Computed values

At the r2SCAN+rVV10 level, LuGaC [Cmcm] shows a density of 9.58 g/cm³, an energy above competing phases of 37 meV/atom, a cohesive energy of 5.62 eV/atom and a states at Fermi level of 0.12 per eV per atom.
According to r2SCAN+U, RbNiFeF7 [Pc] has a density of 4.04 g/cm³ and an energy above competing phases of 50 meV/atom.
At the PBE level, CsHoTe2 [R-3m] shows a density of 5.78 g/cm³ and an energy above competing phases of -59 meV/atom.
According to r2SCAN+rVV10, ZrCI [C2/m] has a density of 6.00 g/cm³, an energy above competing phases of 147 meV/atom, a cohesive energy of 5.87 eV/atom and a states at Fermi level of 0.25 per eV per atom.
At the r2SCAN+rVV10 level, Co3S2Br2 [P-4m2] shows a density of 4.40 g/cm³, an energy above competing phases of 24 meV/atom and a cohesive energy of 3.97 eV/atom.
As measured, MgIn2S4 (spinel, Fd-3m) has a density of 4.132 g/cm³ (X-ray density). According to r2SCAN+rVV10, inverse spinel magnesium indium sulfide [Imma] has a density of 4.12 g/cm³, an energy above competing phases of -15 meV/atom and a cohesive energy of 3.83 eV/atom.
At the r²SCAN level, BaCu2Te2 [I4/mmm] (no spin) shows a density of 6.66 g/cm³ and a cohesive energy of 3.69 eV/atom.
According to r²SCAN, CsCd4As2I3 [P-4m2] has a density of 5.06 g/cm³, an energy above competing phases of 22 meV/atom and a cohesive energy of 2.11 eV/atom.
At the r²SCAN level, AgAsI2F6 [P2/m] shows a density of 4.23 g/cm³, an energy above competing phases of 0 meV/atom and a cohesive energy of 3.02 eV/atom.
According to r2SCAN+rVV10, BaPbBi2 [P4/mmm] has a density of 9.50 g/cm³, an energy above competing phases of 61 meV/atom, a cohesive energy of 3.16 eV/atom and a states at Fermi level of 0.64 per eV per atom.
At the r²SCAN level, Ta5Zn18 [C2/m] shows a density of 9.92 g/cm³, an energy above competing phases of 78 meV/atom, a cohesive energy of 2.91 eV/atom and a states at Fermi level of 0.37 per eV per atom.
At the PBE level, TiCoB [Pnma] shows a density of 6.28 g/cm³, an energy above competing phases of 48 meV/atom, a cohesive energy of 6.18 eV/atom and a states at Fermi level of 0.67 per eV per atom.
Experimentally, ZrCl3 (hexagonal) has a density of 3 g/cm³. At the r2SCAN+D4 level, ZrCl3 [R-3c] shows a density of 3.25 g/cm³, an energy above competing phases of 98 meV/atom and a states at Fermi level of 0.24 per eV per atom.
At the r²SCAN level, LaAuSb2 [P4/nmm] shows a density of 9.08 g/cm³, an energy above competing phases of 38 meV/atom, a cohesive energy of 3.98 eV/atom and a states at Fermi level of 0.26 per eV per atom.
According to r²SCAN, NiAs-type TiTe [P63/mmc] has a density of 6.82 g/cm³, an energy above competing phases of 132 meV/atom, a cohesive energy of 4.16 eV/atom and a states at Fermi level of 0.75 per eV per atom.
At the r²SCAN level, Cs2HgSn [P1] shows a density of 5.03 g/cm³, an energy above competing phases of 32 meV/atom and a cohesive energy of 1.59 eV/atom.
At the r²SCAN level, Fe2V2O7 [P-1] shows a density of 4.84 g/cm³, an energy above competing phases of 34 meV/atom, a cohesive energy of 5.68 eV/atom and a states at Fermi level of 0.26 per eV per atom.
According to r²SCAN, ordered K0.25Li0.75I [I-42m] has a density of 3.35 g/cm³, an energy above competing phases of 48 meV/atom and a cohesive energy of 2.75 eV/atom.
According to r2SCAN+rVV10, Ca3Mn2Ag2Bi4 [C2] has a density of 7.09 g/cm³ and a cohesive energy of 3.20 eV/atom.
When PrNi5 (P6/mmm) is measured, the density is 8.55 g/cm³ (CaCu5 type, X-ray density from lattice constants). At the r²SCAN level, PrNi5 [P6/mmm] shows a density of 8.67 g/cm³, an energy above competing phases of -35 meV/atom and a states at Fermi level of 0.72 per eV per atom.
As measured, Ag3PO4 (P-43n) has a density of 6.37 g/cm³. According to r²SCAN, silver phosphate [R3m] has a density of 6.14 g/cm³ and a cohesive energy of 4.12 eV/atom.
At the r²SCAN level, PrAg4Zn [P6_3mc] shows a density of 9.05 g/cm³ and a states at Fermi level of 0.423 per eV per atom.
According to r2SCAN+rVV10, MnBe2P2 [P-3m1] has a density of 3.24 g/cm³, an energy above competing phases of 14 meV/atom, a cohesive energy of 4.07 eV/atom and a states at Fermi level of 0.03 per eV per atom.
Experimentally, CoAs3 (Im-3) has a density of 6.82 g/cm³ (skutterudite, 298 K, X-ray density). At the r2SCAN+rVV10 level, skutterudite cobalt triarsenide shows a density of 6.90 g/cm³, an energy above competing phases of -75 meV/atom and a cohesive energy of 3.85 eV/atom.
According to r²SCAN, sodium tricyanomethanide [P6_3/mmc] (non-spin-polarized) has a density of 2.42 g/cm³ and a cohesive energy of 5.72 eV/atom.
According to r2SCAN+rVV10, Ba3Sb2Te4F4 [P3m1] has a density of 5.61 g/cm³, an energy above competing phases of 72 meV/atom and a cohesive energy of 4.25 eV/atom.
According to r²SCAN, CsCl-type PdCu has a density of 10.67 g/cm³, a cohesive energy of 4.12 eV/atom and a states at Fermi level of 0.554 per eV per atom.
Measurements on Pb3(AsO4)2 (phase not stated) find a density of 7.8 g/cm³ (given as specific gravity). At the r²SCAN level, Pb3(AsO4)2 [R-3m] shows a density of 7.92 g/cm³, an energy above competing phases of 22 meV/atom and a cohesive energy of 4.27 eV/atom.
According to r²SCAN, CaY2Co2 [P-6m2] has a density of 4.12 g/cm³, a cohesive energy of 4.05 eV/atom and a states at Fermi level of 0.504 per eV per atom.
At the r2SCAN+rVV10 level, SiCl2F2 [Fdd2] shows a density of 2.04 g/cm³, an energy above competing phases of 19 meV/atom and a cohesive energy of 4.27 eV/atom.
According to r²SCAN, NaPt3B2 [P6/mmm] has a density of 12.42 g/cm³, a cohesive energy of 5.42 eV/atom and a states at Fermi level of 0.232 per eV per atom.
At the r²SCAN level, KB2H7 [Pnn2] shows a density of 1.02 g/cm³ and a cohesive energy of 3.24 eV/atom.